* RbNbO3 [P4mm], O-site vacancy (VO), on the 2c site with fractional coordinates (0.5, 0, 0.6): r²SCAN with HSE06 band edges (remark: further charges may be stable) transition level above valence band (+2/+1) 2.82 eV
* vimsite (CaB2O2(OH)4): r2SCAN percent change of axes for 1 percent of volume (a) 0.37, percent change of axes for 1 percent of volume (b) 0.48, percent change of axes for 1 percent of volume (c) 0.14